DFT results

compound; space group; theory; result
laitakarite (Bi4Se3); R-3m, #166; GFN1-xTB (tight binding); cell volume (hexagonal axes, 21 atoms) 576.3 Å³
Hf6PtAl2; P-62m; SevenNet-0 (machine-learned potential); "unit-cell volume (Z = 1) 183.5 Å³; volume per atom 20.39 Å³"
CoW3B3; Cmcm, #63; DFT (r2SCAN); "unit cell volume 285.9 Å³; number of formula units Z 4"
TaPt3; Pmmn; DFT (r2SCAN); volume of the unit cell (Z = 2) 125.2 Å³
GaRh2Ti; I4/mmm, #139; vdW-DF-C09; "conventional cell volume (Z = 2) 112.0 Å³; volume per atom 14.00 Å³"
SiGe5P8; Cc, #9; PET-MAD-S 1.6 (machine-learned potential); unit cell volume (56 atoms) 1233 Å³
Cd2RbCsSbAs; P1, #1; PET-OMAD-S (machine-learned potential); "unit cell volume 768.9 Å³; number of formula units Z 4"
inverse spinel nickel ferrite; Imma, #74; optB88-vdW; "cell volume 286.7 Å³; number of formula units Z 4"
GaZn2K; F-43m, #216; PET-MAD-S 1.6 (machine-learned potential); "unit-cell volume 344.6 Å³; number of formula units Z 4"
AgYbGe; P-62m, #189; rVV10; "cell volume V (9 atoms) 192.5 Å³; volume per atom 21.39 Å³"
AgLi3Sr4Te4F4; I-42m, #121; hybrid DFT (HSE06); "unit-cell volume 714.8 Å³; number of atoms in the cell 32; volume per atom 22.34 Å³"
In2IClBr4; P1, #1; rVV10; "unit cell volume 260.3 Å³; number of formula units Z 1"